Simulation summary

With hybrid DFT (HSE06), we obtain for the C_O defect in paralaurionite (Pb(OH)Cl) (remark: further charges may be stable) a (+/0) thermodynamic transition level above the valence band edge of 2.17 eV, a (+/0) thermodynamic transition level below the conduction band edge of 1.61 eV, a (0/2-) thermodynamic transition level above the valence band edge of 2.49 eV and a (0/2-) thermodynamic transition level below the conduction band edge of 1.29 eV.